DFT results

r2SCAN+U and HSE06 gives CaMgCoF6 (space group P-31c) a band center of the strongest IR absorption of 389 cm-1, a band strength A of the most intense IR absorption of 925 km/mol, a sum of IR intensities of 2269 km/mol and a highest polar LO phonon frequency of 559 cm-1. DFT (r2SCAN) gives LaAuO2 (space group P6_3/mmc) a G-modulus of 18 GPa and a tensile modulus of 52 GPa.